First-principles data

tetragonal V-Zn-Al compound V<sub>2</sub>ZnAl in P4/mmm | DFT (r2SCAN) (remark: elastically unstable) | density: 5.65 g/cm³